First-principles data

crystal; space group; method; largest magnitude of the magnetisation integrated over one Mn-centred atomic sphere [Bohr magnetons]
Fr₂LiMn₃F₁₂; R-3; hybrid DFT (HSE06); 3.27